First-principles data

Q: What does r2SCAN+U give for Mn$_{4}$Nb$_{2}$O$_{9}$ (space group P$\bar{3}$c1)?
A: The C$_{V}$ at 50 K is 42 J/(mol K), the C$_{V}$ at 100 K is 128 J/(mol K), the C$_{V}$ at 200 K is 242 J/(mol K), the C$_{V}$ at 298 K is 297 J/(mol K), the C$_{V}$ at 600 K is 351 J/(mol K) and the C$_{V}$ at 1000 K is 364 J/(mol K).

Task: estimate the r2SCAN meta-GGA result for V$_{3}$AlC$_{2}$ (space group P6$_{3}$/mmc).
Answer: C$_{V}$ at 50 K 4.8 J/(mol K), C$_{V}$ at 100 K 33.0 J/(mol K), C$_{V}$ at 200 K 81.6 J/(mol K), C$_{V}$ at 298 K 108.0 J/(mol K), C$_{V}$ at 600 K 136.8 J/(mol K) and C$_{V}$ at 1000 K 144.6 J/(mol K)

Q: What does r2SCAN meta-GGA give for InAsO$_{4}$ (space group I4$_{1}$/amd)?
A: The C$_{V}$ at 50 K is 18.0 J/(mol K), the C$_{V}$ at 100 K is 51.0 J/(mol K), the C$_{V}$ at 200 K is 89.4 J/(mol K), the C$_{V}$ at 298 K is 110.4 J/(mol K), the C$_{V}$ at 600 K is 135.6 J/(mol K) and the C$_{V}$ at 1000 K is 144.0 J/(mol K).
Experiment gives InAsO4 (phase not stated) a heat capacity of 119.32 J/(mol K) (298 K).

Task: estimate the r2SCAN meta-GGA result for Ni5Ir (space group P-62m).
Answer: C$_{V}$ at 50 K 28.8 J/(mol K), C$_{V}$ at 100 K 84.6 J/(mol K), C$_{V}$ at 200 K 127.8 J/(mol K), C$_{V}$ at 298 K 139.2 J/(mol K), C$_{V}$ at 600 K 147.0 J/(mol K) and C$_{V}$ at 1000 K 148.8 J/(mol K)

Task: estimate the r2SCAN+U result for NiSn(BO3)2 (space group R-3).
Answer: C$_{V}$ at 50 K 13 J/(mol K), C$_{V}$ at 100 K 51 J/(mol K), C$_{V}$ at 200 K 114 J/(mol K), C$_{V}$ at 298 K 153 J/(mol K), C$_{V}$ at 600 K 210 J/(mol K) and C$_{V}$ at 1000 K 233 J/(mol K)

Q: What does r2SCAN+rVV10 give for NaDySe$_{2}$ (space group R$\bar{3}$m)?
A: The C$_{V}$ at 50 K is 36.8 J/(mol K), the C$_{V}$ at 100 K is 73.6 J/(mol K), the C$_{V}$ at 200 K is 92.0 J/(mol K), the C$_{V}$ at 298 K is 96.0 J/(mol K), the C$_{V}$ at 600 K is 98.8 J/(mol K) and the C$_{V}$ at 1000 K is 99.6 J/(mol K).

Task: estimate the r2SCAN+rVV10 result for InRhF$_{6}$ (space group C2/m).
Answer: C$_{V}$ at 50 K 35.2 J/(mol K), C$_{V}$ at 100 K 79.2 J/(mol K), C$_{V}$ at 200 K 136.0 J/(mol K), C$_{V}$ at 298 K 163.2 J/(mol K), C$_{V}$ at 600 K 188.8 J/(mol K) and C$_{V}$ at 1000 K 195.2 J/(mol K)

Task: estimate the r2SCAN meta-GGA result for MgAl$_{2}$SiN$_{4}$ (space group I$\bar{4}$2m).
Answer: C$_{V}$ at 50 K 3.2 J/(mol K), C$_{V}$ at 100 K 23.2 J/(mol K), C$_{V}$ at 200 K 77.6 J/(mol K), C$_{V}$ at 298 K 119.2 J/(mol K), C$_{V}$ at 600 K 172.0 J/(mol K) and C$_{V}$ at 1000 K 188.8 J/(mol K)

Q: What does r2SCAN+rVV10 give for KSmS2 (space group R-3m)?
A: The C$_{V}$ at 50 K is 27.6 J/(mol K), the C$_{V}$ at 100 K is 62.4 J/(mol K), the C$_{V}$ at 200 K is 87.2 J/(mol K), the C$_{V}$ at 298 K is 93.6 J/(mol K), the C$_{V}$ at 600 K is 98.4 J/(mol K) and the C$_{V}$ at 1000 K is 99.2 J/(mol K).

Task: estimate the r2SCAN meta-GGA result for La6NiGe2S14 (space group P3).
Answer: C$_{V}$ at 50 K 150 J/(mol K), C$_{V}$ at 100 K 331 J/(mol K), C$_{V}$ at 200 K 481 J/(mol K), C$_{V}$ at 298 K 527 J/(mol K), C$_{V}$ at 600 K 561 J/(mol K) and C$_{V}$ at 1000 K 568 J/(mol K)

Q: What does r2SCAN+U give for LaV(PO$_{4}$)$_{2}$ (space group C2)?
A: The C$_{V}$ at 50 K is 31 J/(mol K), the C$_{V}$ at 100 K is 82 J/(mol K), the C$_{V}$ at 200 K is 152 J/(mol K), the C$_{V}$ at 298 K is 197 J/(mol K), the C$_{V}$ at 600 K is 259 J/(mol K) and the C$_{V}$ at 1000 K is 283 J/(mol K).

Q: What does r2SCAN meta-GGA give for La$_{2}$MoO$_{6}$ (space group P2$_{1}$/c)?
A: The C$_{V}$ at 50 K is 39.6 J/(mol K), the C$_{V}$ at 100 K is 84.6 J/(mol K), the C$_{V}$ at 200 K is 145.8 J/(mol K), the C$_{V}$ at 298 K is 178.2 J/(mol K), the C$_{V}$ at 600 K is 210.6 J/(mol K) and the C$_{V}$ at 1000 K is 218.7 J/(mol K).